Simulation summary

* Rh4Pd2In2C (space group P4/mmm): r2SCAN ρλ along the worst axis 13.1 ×10⁻¹⁶ Ω m²